r2SCAN+rVV10 run on glassy Hf0.52Si0.32La0.16O1.4N0.35 (remark: a learned potential made the glass) finished: Cahill-Pohl minimum thermal conductivity at room temperature = 0.88 W m⁻¹ K⁻¹, Cahill–Pohl κ_min in the high-temperature limit = 0.98 W m⁻¹ K⁻¹, longitudinal sound velocity v_l = 4.85 km s⁻¹, transverse sound velocity v_t = 2.52 km s⁻¹
HSE06 with spin–orbit coupling run on AgGeNbO5 (space group C2/c), holes (remark: The holes are so heavy that they may hop rather than move in bands, which the calculation assumes) finished: thermopower at 900 K for a doping level of 1e+18 cm⁻³ = 825 μV K⁻¹, thermopower at 900 K for a doping level of 1e+19 cm⁻³ = 627 μV K⁻¹, thermopower at 900 K for a doping level of 1e+20 cm⁻³ = 428 μV K⁻¹, thermopower at 900 K for a doping level of 1e+21 cm⁻³ = 228 μV K⁻¹
r²SCAN run on Cu3Au3Nb2Se8 (space group P222) finished: shear modulus μ = 21 GPa, E = 52 GPa
r2SCAN+rVV10 with HSE06 band edges run on LaGaTe2 (space group P21/m), Se on Te's site, site 2e at 0.7 0.25 0.42, in the growth that favours it most finished: defect formation energy with E_F halfway between the VBM and CBM = 0.31 eV
PBE+D3 run on chalcopyrite CdSnAs2 (space group I-42d) finished: C33 = 70.5 GPa, C44 = 31.7 GPa, C66 = 31.0 GPa
HSE run on PdSnSe4, V_Sn^× center in a sheet, calculated in a cell of 36 atoms finished: ionization energy = 5.7 eV
phonons alone in r2SCAN, at 300 K run on CdIn5O8 (space group F-43m) finished: electron MFP at room temperature (r²SCAN, incl. SOC correction if any) = 10.0 nm, phonon contribution to the electrical resistivity at room temperature = 47.47 uOhm cm
r2SCANh run on K4Pt2Te3Se (space group Cm), ε_biax = +0.8% in the (100) plane finished: calculated band gap = 1.6 eV
r²SCAN run on RuPt2NiAl4 (space group Cmmm), ε_biax = -1% in the (010) plane finished: distance from Ru to its farthest first-shell neighbor = 3.044 Å, strain perpendicular to the (010) plane = 1.340 %
r2SCAN+U shifted to the HSE06 gap run on GaCrTeO6 (space group P42nm) finished: refractive index for 589 nm light polarised normal to the c axis = 2.02, refractive index along the c axis at 589 nm = 2.15
r2SCAN with HSE06 band edges run on Dy2OS2 (space group P21/c), H_i center, at the chemical potential limit most favorable to the defect finished: E_f(q = +1, E_F = E_VBM) = 0.02 eV, E_f(q = 0, E_F = E_VBM) = 2.70 eV, E_f(q = -1, E_F = E_VBM) = 3.85 eV
r²SCAN run on BaAu4Ge12 (space group Im-3) finished: Ba 5d contribution to N(E_F) in states per eV per Ba atom = 0.10, Au 5d contribution to N(E_F) in states per eV per Au atom = 0.022, Ge 4s contribution to N(E_F) in states per eV per Ge atom = 0.015, Ge 4p contribution to N(E_F) in states per eV per Ge atom = 0.28
r²SCAN run on Mn2RhN (space group R-3m) finished: absorptive part of the interband relative permittivity at 0.5 eV = 125, absorptive part of the interband relative permittivity at 0.75 eV = 65, absorptive part of the interband relative permittivity at 1 eV = 42, absorptive part of the interband relative permittivity at 1.25 eV = 30, absorptive part of the interband relative permittivity at 1.5 eV = 23, absorptive part of the interband relative permittivity at 2 eV = 18
r2SCAN+rVV10 run on CsLiCoSe2 (space group I-4m2) finished: Cs 5p electron count per atom (filled states) = 6.0, band center ε_5p − E_VBM of occupied Cs states = -8.55 eV, Co 3d electron count per atom (filled states) = 7.5, band center ε_3d − E_VBM of occupied Co states = -2.47 eV, Se 4p electron count per atom (filled states) = 5.1, band center ε_4p − E_VBM of occupied Se states = -2.31 eV
r²SCAN run on Hg2GeSiP4 (space group I-4) finished: calculated band gap = 1.0 eV
r²SCAN run on V2MoIn (space group P4/mmm) finished: atomic volume = 16 Å^3/atom
HSE06 with spin–orbit coupling run on Al0.4375Ga0.5625P0.6875Sb0.3125–GaP0.875As0.125 heterointerface grown on GaAs(001) finished: CBM of the second layer relative to the first layer = -0.129 eV, VBM of the first layer relative to the second layer = 0.235 eV, calculated energy gap of the first layer = 1.51 eV, calculated energy gap of the second layer = 1.61 eV
r²SCAN run on ordered Zn0.75Cd0.25S (space group P-43m) finished: frequency of the lowest Γ-point optical mode (negative values denote imaginary frequencies) = 71.42 cm⁻¹, mean electronic dielectric constant ε_∞ = 5.468, static refractive index n(0) averaged over directions = 2.338, signed birefringence (n_ε − n_ω) = 0.000
r2SCAN+rVV10 with HSE06 band edges run on tin monoxide monolayer on a titanium(0001) electrode (remark: the sheet didn't stay whole; this method failed a lab check: a barrier's change between two contacts, against spectra) finished: n-type barrier height = 1.61 eV, p-type barrier height = 2.38 eV
r²SCAN run on CaVO3 (space group C2/m) finished: net magnetization = 0.22 T, spin polarization at E_F = 100 %
r²SCAN run on Sr4F9 (space group I4/mmm) finished: mean atoms-in-molecules (AIM) basin volume for Sr = 16.0 Å³, mean atoms-in-molecules (AIM) basin volume for F = 14.6 Å³
r²SCAN run on Ca4Ti3O10 (space group Pbca) finished: bulk elastic modulus = 165 GPa
r2SCAN+rVV10 run on monolayer gallium germanium telluride stacked on monolayer PtSeTe finished: interlayer binding energy = 13.20 meV Å⁻², interfacial distance = 3.90 Å, interface dipole energy = -0.077 eV
r2SCAN with HSE06 band edges run on bixbyite In2O3, Na_In center, 24d (0.28, 0, 0.25), at the defect's most favourable chemical potentials (remark: further charges may be stable) finished: defect formation energy with E_F halfway between the VBM and CBM = 3.53 eV
HSE run on SrInI2Br (space group Cmcm) finished: calculated band gap = 3.5 eV
r²SCAN run on CoPd6Pt (space group C2/m) finished: resistivity–mean free path product along the worst axis = 11.4 ×10⁻¹⁶ Ω m², charge-current spin polarization P_j = 22 %
HSE run on BaSrMnSe3(001) surface (space group Pnma), top layer Mn, then Se, from the bulk band edges finished: CBM depth below vacuum = 2.8 eV
r²SCAN run on ScNb2Al4 (space group I4/mmm) finished: principal component of the electric field gradient at the scandium site = 1.60 ×10²¹ V/m², EFG asymmetry parameter η at the Sc site = 0.00, abs(C_Q) for Sc = 8.50 MHz, highest nuclear quadrupole resonance frequency of scandium = 1.82 MHz, principal component of the electric field gradient at the niobium site = -8.46 ×10²¹ V/m², EFG asymmetry parameter η at the Nb site = 0.00
HSE run on MgScAlO4 (space group Imma) finished: electronic part of the relative permittivity (ε_el) = 3.22, lowest optical phonon frequency at Γ = 162 cm⁻¹, maximum zone-center phonon frequency with LO-TO splitting = 785 cm⁻¹
r2SCAN+rVV10 run on Ba2CoIr (space group R3m) finished: net magnetization = 0.6 Bohr magnetons per atom
r²SCAN run on GaAlO3 (space group Pna21), absolute temperature 300 K finished: cubic anharmonicity of the forces at classical thermal amplitudes as a percentage of the harmonic term = 13, percentage contribution of four-phonon processes to the scattering of heat-carrying phonons = 10, tunnelling contribution as a percentage of thermal conductivity = 17
r²SCAN run on ScNi2Ge (space group P63/mmc) finished: abs(C_Q) for Ni = 12.4 MHz, highest nuclear quadrupole resonance frequency of nickel = 6.20 MHz, principal component of the electric field gradient at the germanium site = 11.8 ×10²¹ V/m², EFG asymmetry parameter η at the Ge site = 0.00, abs(C_Q) for Ge = 55.9 MHz, highest nuclear quadrupole resonance frequency of germanium = 9.32 MHz